Computed values

formula; symmetry; method; states at the Fermi level [per eV per atom]
orthorhombic Y-Pd-Pt compound Y6Pd5Pt; Cmmm, no. 65; r2SCAN meta-GGA; 0.58
monoclinic manganese cobalt phosphide Mn3CoP4; Pm, no. 6; r2SCAN meta-GGA; 0.23
orthorhombic zirconium gallium silicide Zr5Ga2Si2; Cmce, no. 64; r2SCAN meta-GGA; 0.62
tetragonal Ir-Au-Zn compound IrAuZn2; P4/mmm, no. 123; r2SCAN meta-GGA; 0.20